DFT results

* NbNi in #129: vdW-DF2 calculated bandgap energy 0.00 eV
* NdNiGa in #62: r²SCAN intrinsic resistivity at 300 K 83.0 uOhm cm